Simulation summary

crystal & symmetry & method & remark & result \\
\hline
Ag₃P₂O₈ & P1 & r2SCAN meta-GGA & - & shear modulus 13.9 GPa; Young's modulus 37.9 GPa; Poisson ratio 0.37; density 4.50 g/cm³; hydrostatic bulk modulus 47.7 GPa; universal anisotropy index 2.0 \\
Bi₃Zr₅S & P6₃/mcm & r2SCAN meta-GGA & - & interband ε2 (0.5 eV) 62; interband ε2 (0.75 eV) 39; interband ε2 (1 eV) 35; interband ε2 (1.25 eV) 42; interband ε2 (1.5 eV) 34; interband ε2 (2 eV) 17 \\
Cd3Nb on amorphous SiO2 & - & r2SCAN with HSE06 band edges & a learned potential made the glass; doubtful & hole barrier 5.41 eV \\
Sc₂GeSe & R3̄m & r2SCAN meta-GGA & - & resistivity rise at 300 K 0.38 % per K; resistivity at 77 K 2.7 μΩ cm; resistivity of 8nm wire along best of three axes at 300 K 78 μΩ cm; current weighted mean free path at 300 K 20 nm; Drude lifetime at 300 K 32 fs; electronic thermal conductivity by Wiedemann Franz at 300 K 29 W/(m K) \\